Simulation summary

| Formula | Space group | Method | Volume-normalized absorption cross section of a small nanosphere in water (400–700 nm) [μm²/μm³] | Volume-normalized absorption cross section of a small nanosphere in water (700–1350 nm) [μm²/μm³] |
|---|---|---|---|---|
| FeGa2MnPd4 | P4/mmm | r²SCAN | 22 | 7.1 |
| Sc2MgPt | P4/mmm | r²SCAN | 27 | 7.2 |
| BiSeSn4Te2 | P2/m | r2SCAN+rVV10 | 8.5 | 1.9 |
| NiPt6Rh | P4/mmm | r²SCAN | 11 | 2.3 |